DFT results

α-P4S3 (space group Pnma) / PET-MAD (a learned potential that was trained on r²SCAN), at its own relaxed structure and not DFT's / conventional cell volume 1530 Å³ / number of formula units Z 8
brookite TiO2 (space group Pbca) / r²SCAN / conventional cell volume 258.5 Å³ / number of formula units Z 8
monoclinic Na3SbO4 (space group P2/c) / r²SCAN+rVV10 / conventional cell volume 191.4 Å³ / number of atoms in the cell 16
orthorhombic Al3GaPSb3 (space group Amm2) / PBEsol / conventional cell volume 427.9 Å³ / number of formula units Z 2
monoclinic GeSiO4 (space group C2) / LDA / conventional cell volume 340.1 Å³ / number of atoms in the cell 24 / volume per atom 14.17 Å³
Fe2Co (space group Fmmm) / PBEsol / conventional cell volume 131.7 Å³ / number of formula units Z 4 / volume per atom 10.97 Å³
cubic Mn2CoGa (space group F-43m) / PET-OMat-S (machine-learned potential) / conventional cell volume (16 atoms) 191.8 Å³ / volume per atom 11.99 Å³
GaAlP2 (space group R3m) / GFN1-xTB (tight binding) / conventional cell volume (hexagonal axes, 12 atoms) 262.9 Å³